DFT results

| Crystal | Symmetry | Functional | Result |
|---|---|---|---|
| trigonal TiCrAlC | P-3m1, No. 164 | DFT (r2SCAN) | electric field gradient (EFG) Vzz at titanium nuclei 3.39 ×10²¹ V/m²; asymmetry parameter of the electric field gradient at Ti 0.05; absolute value of eQV_zz/h at the titanium nucleus 20.3 MHz; maximum titanium nuclear quadrupole resonance (NQR) frequency 4.34 MHz; electric field gradient (EFG) Vzz at chromium nuclei -0.83 ×10²¹ V/m²; asymmetry parameter of the electric field gradient at Cr 0.38 |
| cubic NbVMn₂ | Fm-3m, No. 225 | DFT (r2SCAN) | K0 98 GPa |